Simulation summary

When SrCaH2Cl2 (P4mm, #99) is calculated with DFT (r2SCAN), the principal component of the electric field gradient at the strontium site is 0.55 ×10²¹ V/m², the η of the EFG at Sr is 0.00, the absolute value of eQV_zz/h at the strontium nucleus is 4.09 MHz, the position of the highest-frequency peak in the strontium NQR spectrum is 0.682 MHz, the principal component of the electric field gradient at the calcium site is 0.74 ×10²¹ V/m² and the η of the EFG at Ca is 0.00.
When carbon diselenide (Pa-3, #205) (P = 2 GPa) is calculated with rVV10, the m_e* is 1.41 m₀.
We ran r²SCAN+rVV10 on a-Si0.77N0.11H0.12 (2.251 g/cc) (remark: a learned potential made the glass) and found that its c_v (harmonic, 100 K) is 0.290 J/(g K), its c_v (harmonic, 150 K) is 0.464 J/(g K), its c_v (harmonic, 200 K) is 0.598 J/(g K), its c_v (harmonic, 250 K) is 0.696 J/(g K), its c_v (harmonic, 300 K) is 0.768 J/(g K) and its c_v (harmonic, 400 K) is 0.860 J/(g K).
When CdSiAsP (I212121, #24) (wavelength: 589) is calculated with HSE06 with independent particles, at long wavelengths, the independent-particle refractive index n(λ → ∞) from the HSE06 band structure is 3.03 and the Δn(ω→0) (IPA on HSE06 bands) is 0.030.
We ran DFT (r2SCAN) on La2YCuS5 (Pnma, #62) and found that its number of 3p electrons per sulfur atom in filled states is 4.8 and its DOS-weighted average of E − E_VBM over occupied S 3p states is -2.81 eV.
When Mn2CrAl (Fm-3m) is calculated with DFT (r2SCAN), the abs. cross section per particle volume (small sphere in water, 400–700 nm) is 13 μm²/μm³ and the abs. cross section per particle volume (small sphere in water, 700–1350 nm) is 5.9 μm²/μm³.
We ran DFT (r2SCAN) on Ti4Cr2Ga3C3 (C2/c, #15) and found that its density of electronic states at ε_F is 0.36 per eV per atom.
When positive charge carriers (holes) in ZnIn2SnSb4 (I-42m, #121) is calculated with HSE06 + spin-orbit coupling, the Seebeck coefficient (1e+18 cm⁻³ doping, 900 K) is -76 uV/K, the Seebeck coefficient (1e+19 cm⁻³ doping, 900 K) is 245 uV/K and the Seebeck coefficient (1e+20 cm⁻³ doping, 900 K) is 172 uV/K.
When C6H8AuCl5N4 (C2/c, #15) is calculated with r²SCAN+rVV10, the compression modulus is 21 GPa.
When AlPSe4 (P222, #16) is calculated with hybrid DFT (HSE06), the computed smallest valence-to-conduction band separation at the same k-point is 2.57 eV and the bandgap calculated with spin–orbit coupling (SOC) is 2.52 eV.
When conduction electrons in Cu2GaAlSe2S2 (C2, #5) is calculated with r²SCAN + spin-orbit coupling, the Seebeck coefficient (1e+18 cm⁻³ doping, 600 K) is -370 uV/K, the Seebeck coefficient (1e+19 cm⁻³ doping, 600 K) is -185 uV/K and the Seebeck coefficient (1e+20 cm⁻³ doping, 600 K) is -71 uV/K.
When the point defect Tl_La in a-La40O60 (⟨…⟩ over sites) is calculated with DFT (r2SCAN) (remark: the same calculation in HSE06 failed its lab check; a learned potential made the glass), the (+/0) level relative to the valence band maximum is 0.08 eV, the (0/-) level relative to the valence band maximum is 1.79 eV, the (-/2-) level relative to the valence band maximum is 0.94 eV and the (0/2-) level relative to the valence band maximum is 1.37 eV.